Task: estimate the LDA result for ordered Si₀.₅Sn₀.₅ in #186.
Answer: lowest optical phonon at the zone centre (negative if imaginary) 37.44 cm⁻¹